* ZnP [Pbca, No. 61]: DFT (r2SCAN) principal EFG component Vzz at the Zn site -5.63 ×10²¹ V/m², asymmetry parameter η of the Zn EFG tensor 0.65, abs(CQ) for Zn 16.6 MHz, highest nuclear quadrupole resonance frequency of zinc 4.66 MHz, principal EFG component Vzz at the P site 6.26 ×10²¹ V/m², asymmetry parameter η of the P EFG tensor 0.28
* Cu2AuGa [P4/mmm, No. 123]: DFT (r2SCAN) principal EFG component Vzz at the Cu site -3.01 ×10²¹ V/m², asymmetry parameter η of the Cu EFG tensor 0.22, abs(CQ) for Cu 16.0 MHz, highest nuclear quadrupole resonance frequency of copper 8.08 MHz, principal EFG component Vzz at the Ga site 0.24 ×10²¹ V/m², asymmetry parameter η of the Ga EFG tensor 0.00